Calculated properties

VCuF₆ [P1̄, #2] by r2SCAN -> vibrational entropy at 50 K 14.4 J/(mol K), vibrational entropy at 100 K 51.2 J/(mol K), vibrational entropy at 200 K 124.8 J/(mol K), vibrational entropy at 298 K 184.8 J/(mol K), vibrational entropy at 600 K 309.6 J/(mol K), vibrational entropy at 1000 K 408.0 J/(mol K)
Al₂PtPdBa [P4/nmm, #129] by r2SCAN -> E_hull 71 meV atom⁻¹, E_coh 4.65 eV per atom, density of states at the Fermi level 0.56 per eV per atom, bare linear specific-heat coefficient γ_b 6.60 mJ/(mol K²), ρ_calc 7.75 g/cm3, ΔE_f with SOC -0.841 eV per atom
Y₈SiBi₃Te₄ [R3̄m, #166] by r²SCAN+rVV10 -> E_hull 19 meV atom⁻¹, E_coh 4.94 eV per atom, density of states at the Fermi level 0.39 per eV per atom, bare linear specific-heat coefficient γ_b 14.6 mJ/(mol K²), ρ_calc 6.62 g/cm3, ΔE_f with SOC -1.353 eV per atom
AlMnSi [Pnma, #62] by r2SCAN -> C_V at 50 K 3.3 J/(mol K), C_V at 100 K 20.4 J/(mol K), C_V at 200 K 49.2 J/(mol K), C_V at 298 K 61.2 J/(mol K), C_V at 600 K 71.1 J/(mol K), C_V at 1000 K 73.5 J/(mol K)